DFT results

- La4FeAu in C2/c: DFT-r2SCAN energy above hull 101 meV/atom, cohesive energy 4.18 eV/atom, states at Fermi level 0.89 per eV per atom, unenhanced Sommerfeld coefficient 12.54 mJ/(mol K²), density 7.49 g/cm³, formation energy with spin-orbit coupling -0.224 eV/atom
- FeMo$_6$N$_2$Rh$_3$ in P2$_1$, #4: DFT-r2SCAN energy above hull 12 meV/atom, cohesive energy 5.64 eV/atom, states at Fermi level 0.75 per eV per atom, unenhanced Sommerfeld coefficient 21.2 mJ/(mol K²), density 10.35 g/cm³
- BaO$_6$PdSb in P312, #149: DFT-r2SCAN energy above hull 103 meV/atom, cohesive energy 4.34 eV/atom, states at Fermi level 0.45 per eV per atom, unenhanced Sommerfeld coefficient 9.54 mJ/(mol K²), density 5.49 g/cm³, formation energy with spin-orbit coupling -1.476 eV/atom
- Ta$_2$TiW in Fm$\bar{3}$m, #225: DFT-r2SCAN energy above hull 41 meV/atom, cohesive energy 7.16 eV/atom, states at Fermi level 1.10 per eV per atom, unenhanced Sommerfeld coefficient 10.36 mJ/(mol K²), density 14.41 g/cm³, formation energy with spin-orbit coupling -0.017 eV/atom
- IrRhSr$_2$ in Amm2, #38: DFT-r2SCAN energy above hull 28 meV/atom, cohesive energy 4.31 eV/atom, states at Fermi level 0.48 per eV per atom, unenhanced Sommerfeld coefficient 4.52 mJ/(mol K²), density 7.05 g/cm³, formation energy with spin-orbit coupling -0.264 eV/atom
- Ag$_4$ScTi in P4/mmm, #123: DFT-r2SCAN energy above hull 51 meV/atom, cohesive energy 3.48 eV/atom, states at Fermi level 0.35 per eV per atom, unenhanced Sommerfeld coefficient 4.98 mJ/(mol K²), density 8.19 g/cm³
- Ca$_6$NRh$_2$ in P2$_1$/c, #14: DFT-r2SCAN energy above hull 45 meV/atom, cohesive energy 3.62 eV/atom, states at Fermi level 0.40 per eV per atom, unenhanced Sommerfeld coefficient 8.46 mJ/(mol K²), density 3.38 g/cm³
- BaBi3 in Pm-3m: r2SCAN+rVV10 energy above hull 47 meV/atom, cohesive energy 3.03 eV/atom, states at Fermi level 0.51 per eV per atom, unenhanced Sommerfeld coefficient 4.84 mJ/(mol K²), density 9.52 g/cm³, formation energy with spin-orbit coupling -0.592 eV/atom
- NSn$_2$Ti$_6$ in Fm$\bar{3}$m, #225: DFT-r2SCAN energy above hull 55 meV/atom, cohesive energy 5.09 eV/atom, states at Fermi level 0.47 per eV per atom, unenhanced Sommerfeld coefficient 9.99 mJ/(mol K²), density 6.18 g/cm³, formation energy with spin-orbit coupling -0.711 eV/atom
- In2BiSb in P-4m2: r2SCAN+rVV10 energy above hull 4 meV/atom, cohesive energy 2.78 eV/atom, states at Fermi level 0.005 per eV per atom, unenhanced Sommerfeld coefficient 0.044 mJ/(mol K²), density 6.42 g/cm³, formation energy with spin-orbit coupling -0.109 eV/atom
- IrTe$_6$V$_2$ in C2/m, #12: DFT-r2SCAN energy above hull 98 meV/atom, cohesive energy 3.72 eV/atom, states at Fermi level 0.22 per eV per atom, unenhanced Sommerfeld coefficient 4.59 mJ/(mol K²), density 7.85 g/cm³, formation energy with spin-orbit coupling -0.371 eV/atom
- orthorhombic CoSe$_2$ in Pnnm, #58: DFT-r2SCAN energy above hull 0.0 meV/atom, cohesive energy 3.60 eV/atom, states at Fermi level 0.29 per eV per atom, unenhanced Sommerfeld coefficient 2.04 mJ/(mol K²), density 6.90 g/cm³; vs measured: density = 7.23 g/cm³ (hastite (marcasite type)); CoSe2 (phase not stated): Sommerfeld coefficient = 18 mJ/(mol K²) (single crystal)
- AlGe$_2$Ti$_8$ in C2/m, #12: DFT-r2SCAN energy above hull 77 meV/atom, cohesive energy 4.84 eV/atom, states at Fermi level 0.59 per eV per atom, unenhanced Sommerfeld coefficient 15.3 mJ/(mol K²), density 5.05 g/cm³
- HfMoTiZn in P4mm, #99: DFT-r2SCAN energy above hull 14 meV/atom, cohesive energy 4.73 eV/atom, states at Fermi level 0.85 per eV per atom, unenhanced Sommerfeld coefficient 8.04 mJ/(mol K²), density 9.49 g/cm³, formation energy with spin-orbit coupling -0.195 eV/atom
- Ce$_2$N$_6$NpSr$_3$ in C2/m, #12: DFT-r2SCAN energy above hull 12 meV/atom, cohesive energy 5.25 eV/atom, states at Fermi level 0.72 per eV per atom, unenhanced Sommerfeld coefficient 20.3 mJ/(mol K²), density 7.02 g/cm³, formation energy with spin-orbit coupling -1.396 eV/atom
- B$_6$Nd in Pm$\bar{3}$m, #221: DFT-r2SCAN energy above hull 0.0 meV/atom, states at Fermi level 0.10 per eV per atom, unenhanced Sommerfeld coefficient 1.68 mJ/(mol K²), density 4.93 g/cm³; vs measured: density = 4.948 g/cm³
- La6Rh3Sn in P21/m: DFT-r2SCAN energy above hull 48 meV/atom, cohesive energy 5.03 eV/atom, states at Fermi level 0.74 per eV per atom, unenhanced Sommerfeld coefficient 17.4 mJ/(mol K²), density 6.89 g/cm³, formation energy with spin-orbit coupling -0.709 eV/atom
- PdPtZr in Cmcm, #63: DFT-r2SCAN energy above hull 43 meV/atom, cohesive energy 6.15 eV/atom, states at Fermi level 0.51 per eV per atom, unenhanced Sommerfeld coefficient 3.63 mJ/(mol K²), density 12.45 g/cm³, formation energy with spin-orbit coupling -0.979 eV/atom
- H$_3$PdRb in P6$_3$/mmc, #194: DFT-r2SCAN energy above hull 36 meV/atom, cohesive energy 2.61 eV/atom, states at Fermi level 0.09 per eV per atom, unenhanced Sommerfeld coefficient 1.05 mJ/(mol K²), density 3.99 g/cm³
- BaMgCuAs2 in I-4m2: DFT-r2SCAN energy above hull 75 meV/atom, cohesive energy 3.49 eV/atom, states at Fermi level 0.47 per eV per atom, unenhanced Sommerfeld coefficient 5.60 mJ/(mol K²), density 5.40 g/cm³
- Au$_2$Ge$_4$Pd$_2$Sr$_3$ in Immm, #71: DFT-r2SCAN energy above hull 83 meV/atom, cohesive energy 3.93 eV/atom, states at Fermi level 0.53 per eV per atom, unenhanced Sommerfeld coefficient 13.9 mJ/(mol K²), density 7.68 g/cm³, formation energy with spin-orbit coupling -0.671 eV/atom
- Hf5GaSn3 in P63/mcm: DFT-r2SCAN energy above hull 0.0 meV/atom, cohesive energy 5.47 eV/atom, states at Fermi level 0.53 per eV per atom, unenhanced Sommerfeld coefficient 11.16 mJ/(mol K²), density 11.78 g/cm³, formation energy with spin-orbit coupling -0.533 eV/atom
- Y3Te2S2 in C2/m: r2SCAN+rVV10 energy above hull 32 meV/atom, cohesive energy 5.48 eV/atom, states at Fermi level 0.26 per eV per atom, unenhanced Sommerfeld coefficient 4.20 mJ/(mol K²), density 5.04 g/cm³, formation energy with spin-orbit coupling -2.022 eV/atom
- Au$_4$MnZn$_5$ in P4/mmm, #123: DFT-r2SCAN energy above hull 36 meV/atom, cohesive energy 2.62 eV/atom, states at Fermi level 0.23 per eV per atom, unenhanced Sommerfeld coefficient 5.5 mJ/(mol K²), density 12.62 g/cm³, formation energy with spin-orbit coupling -0.204 eV/atom